Sn4PtPdBa2 (Amm2) by DFT-r2SCAN => ΔEf -0.78 eV atom⁻¹
Au(111) [Fm-3m] on ZnCN2(110) [I-42d] by r²SCAN+rVV10 => minimum distance across the interface d_min 2.31 Å, interfacial dipole energy -0.50 eV
BaHCl(001) [P4/nmm]/DyCl3(001) [Cmcm] by r²SCAN+rVV10 with HSE06 band edges (remark: 4f levels left out) => hole barrier from BaHCl into DyCl3 2.34 eV, electron barrier from DyCl3 into BaHCl 1.99 eV
NaCs3Se4 (Immm) by AM05 => orientationally averaged effective hole mass (harmonic average) 1.138 m0
KTlPuCl6 (P-31c) by r²SCAN+rVV10 => magnetic moment 0.44 μ_B/atom
V4Si3Ge (R3) by DFT-PBEsol => V/N 13.2 Å3/atom
SrSnV2O8 (C2/c), N on O's site, site 8f at 0.23 0.23 0.21 by r²SCAN with HSE06 band edges (remark: further charges may be stable) => FWHM at 300 K of the luminescence from electron capture by a centre of charge 0 0.66 eV
AlNbF8 (Amm2) by GW (G0W0 from HSE06) => calculated band-gap energy 9.99 eV
Cr3TeI6Br (P3m1) by r²SCAN+U+rVV10 => calculated band-gap energy 0.86 eV
Ta2Pd9Ga (P4/mmm) by DFT-r2SCAN => 4p orbital population per Ga atom (occupied states) 2.1, normalized first moment of the occupied Ga 4p projected density of states about EF -4.13 eV
Cu6PdAg9 (C2/m), far pair by DFT-PBEsol (remark: doubtful) => density of states within about 0.4 eV of the Fermi energy 0.268 states/eV per atom
TaCoIr (C2/m) by r²SCAN+SOC => spin magnetization μ₀M 0.37 T
Re2O5(SO4)2 (Pba2) by r²SCAN+rVV10 and r²SCAN => maximum thickness-shear electromechanical coupling coefficient k² 2.9 %, maximum effective transverse piezoelectric coefficient e31,f 0.14 C m⁻², (e31,f²/ε)_max 0.33 GPa
zircon-type LuPO4, at 600 K by DFT-r2SCAN => lattice contribution to the thermal conductivity along a within one grain of size 100 nm 4.8 W/mK, intragrain lattice thermal conductivity along b for a grain size of 100 nm 4.8 W/mK, lattice thermal conductivity κL of an individual 100 nm crystallite along the c axis 6.0 W/mK
Co8NiSi4B2 (I-42m) by DFT-r2SCAN => bulk modulus K 230 GPa
Ti7La4Pb4O24 (P-3) by r²SCANh => high-frequency relative permittivity 5.85, lowest optical phonon frequency at Γ 23 cm⁻¹, ω_max(Γ) with LO–TO splitting 805 cm⁻¹
RbGeP (R3m) by DFT-PBEsol => Debye temperature from elastic constants 281.6 K
Co5LaP2 (Immm) by DFT-r2SCAN => DOS at EF 0.67 per eV per atom
Sn2Bi (Fmmm) by r²SCAN+rVV10 => bare plasma frequency ωpl 7.67 eV, rms band velocity at the Fermi level 11.5 ×10⁵ m/s, bulk resistivity × electron mean free path 10.2 ×10⁻¹⁶ Ω m², lowest plasma frequency ωp 6.78 eV, largest principal value of ωp 8.15 eV, electrical resistivity times electron mean free path (ρ·λ) for transport along the best axis 9.40 ×10⁻¹⁶ Ω m²
La2Te4O11 (C2/c), at 600 K by DFT-r2SCAN => κ-weighted median phonon group velocity for transport along the least conductive direction 1.3 km s⁻¹, median lifetime of heat-carrying phonons along the direction of lowest thermal conductivity 4.4 ps
CdBiSe2I (C2/m) by r²SCAN+rVV10 => C44 16.0 GPa, C55 19.0 GPa, C66 25.7 GPa, C15 3.2 GPa, C25 3.5 GPa, C35 -2.7 GPa
Ga3V4Zr2C3 (C2/c) by DFT-r2SCAN => Zr 4d contribution to N(EF) in states per eV per Zr atom 0.39, V 3d contribution to N(EF) in states per eV per V atom 0.99, Ga 4s contribution to N(EF) in states per eV per Ga atom 0.024, Ga 4p contribution to N(EF) in states per eV per Ga atom 0.10, C 2p contribution to N(EF) in states per eV per C atom 0.062
BaAu4Al4 (I4/m) by DFT-r2SCAN => ΔEf -0.64 eV atom⁻¹
GeO0.125Se1.875 (I-42d), random solid solution by DFT-HSE06 (remark: The cell didn't keep the structure that is given, since its atoms moved up to 0.9 Å from their sites, so its values are those of a distorted form) => band gap to the lowest conduction band at (0.5, 0.5, 0) on the Brillouin zone boundary 2.77 eV
VLuO4 (Cmcm) by DFT-PBEsol => softest optical mode frequency at q = 0 (negative if unstable) 67.13 cm⁻¹, average ε∞ 4.070, orientationally averaged refractive index in the long-wavelength limit 2.018
PrN(100) [Fm-3m]/CuBS2(101) [I-42d] by r²SCAN+rVV10 with HSE06 band edges (remark: 4f levels left out) => hole barrier from PrN into CuBS2 1.04 eV, electron barrier from CuBS2 into PrN -1.27 eV
glassy SiLaON (27.9 at.% Si, 8.8 at.% La, 51.9 at.% O and 11.4 at.% N) by r²SCAN+rVV10 (remark: a learned potential made the glass; this method failed its lab check; its conductivities tend to be low) => Allen–Feldman thermal conductivity κAF at T = 600 K 0.891 W/mK
CaCuScSeS2 (Cmcm) by HSE06+SOC => intrinsic a-axis thermopower at 900 K -151 μV K⁻¹, Seebeck coefficient Sb of the undoped material at 900 K -741 μV K⁻¹, intrinsic Seebeck coefficient along the c axis at 900 K 514 μV K⁻¹
WNbCa2N5 (Cmc21) by DFT-r2SCAN => energy separation between the two highest valence bands 0.11 eV
CrGaCoO4 (P4122) by DFT-HSE06 => calculated band-gap energy 3.94 eV
SnCa2O4 (Pmc21), (101) surface by DFT-r2SCAN => surface formation energy 1.30 J/m2
AuAgTa6 (Pm-3) by DFT-r2SCAN => maximum local magnetic moment 0.06 μ_B, volume magnetization μ0M 0.06 T, absolute value of the spin polarization at EF 9 %